Calculated properties

Q: What does r2SCAN+rVV10 give for Cs2HgCl (space group Cmcm)?
A: The mean Bader charge (Cs) is 0.74 e, the mean Bader charge (Hg) is -0.60 e and the mean Bader charge (Cl) is -0.87 e.

Q: What does DFT (r2SCAN) give for tetragonal YCo₂B₂C (space group I4/mmm)?
A: The mean Bader basin volume (Y) is 13.0 Å³, the mean Bader basin volume (Co) is 11.8 Å³, the mean Bader basin volume (B) is 6.9 Å³ and the mean Bader basin volume (C) is 14.0 Å³.